Computed values

With r²SCAN+rVV10, we obtain for monoclinic Tl2Rh2USe6 (space group C2/m, No. 12) an electrons per atom (filled shells, U 5f) of 3.0, a band centre from the Fermi level (filled shells, U 5f) of -1.18 eV, an electrons per atom (filled shells, Se 4p) of 4.3 and a band centre from the Fermi level (filled shells, Se 4p) of -3.66 eV.

With LDA, we obtain for trigonal SrPtWO6 (space group P312, No. 149) a formation energy of -2.16 eV/atom.